{"compound": "Ca2CoO4", "space_group": "Immm, #71", "method": "r²SCAN+U", "Fermi-level DOS projected onto Ca 3d orbitals (per eV per Ca atom)": 0.019, "Fermi-level DOS projected onto Co 3d orbitals (per eV per Co atom)": 0.42, "Fermi-level DOS projected onto O 2p orbitals (per eV per O atom)": 0.29}
{"compound": "CoFeP4O12", "space_group": "C2/c, #15", "method": "r²SCAN+U", "stiffness coefficient c46 [GPa]": 1.7}
{"compound": "Ba2NiAu", "space_group": "Amm2, #38", "method": "r2SCAN", "density of states at the Fermi energy including spin-orbit interaction [per eV per atom]": 0.63}
{"compound": "trirutile lithium hexafluorotitanate", "method": "evGW@r²SCAN", "calculated Eg^dir [eV]": 11.33}